Si_{i} in GaV2C MAX phase was studied in r²SCAN, where its E_b of one added Si atom equals -2.60 eV, its effective volume of one added silicon atom equals 12.8 Å^3 and its total magnetic moment of the cell with one extra Si atom relative to the pristine cell equals 0.00 Bohr magnetons.